First-principles data

1. TiTa2Pt (Ama2): HISS cell volume 264.8 Å³, number of formula units Z 4
2. MgSe (P42/mnm): PBEsol+D4 (remark: doubtful: the cell's symmetry or starting geometry may have kept it from a lower structure) cell volume 214.3 Å³, number of formula units Z 4
3. CaAsP2 (P-1): PET-OMAD-S (machine-learned potential) cell volume (Z = 2) 166.5 Å³, volume per atom 20.81 Å³
4. Ti2IrGe2 (C2/m): GGA-PBEsol cell volume 315.5 Å³, number of atoms in the cell 20
5. Gd3Pt2AuIn3 (P-62m): HSE cell volume 202.6 Å³, number of atoms in the cell 9, volume per atom 22.51 Å³
6. La2ReC (P4/mbm): r²SCAN cell volume 216.3 Å³, number of formula units Z 2
7. spinel CdIn2Se4 (Fd-3m): r2SCAN+rVV10 cell volume (Z = 8) 1476 Å³
8. Ag2Se (P212121): CHGNet 0.3.0+D3(BJ) (machine-learned potential) (remark: doubtful: it relaxed to a cell whose proportions differ from the given one's by over 8%) cell volume 232.9 Å³, number of atoms in the cell 12, volume per atom 19.41 Å³
9. BaAl2Si2 (Pnma): PET-OMAD-S (machine-learned potential) cell volume (20 atoms) 456.4 Å³, volume per atom 22.82 Å³
10. Cs2HgGeSe4 (I-4): DFT-LDA cell volume 509.9 Å³, number of atoms in the cell 16
11. ZrScRu7 (Cm): GGA-PBEsol cell volume (18 atoms) 278.6 Å³
12. Cu4P (I-42m): r²SCAN cell volume (Z = 2) 128.4 Å³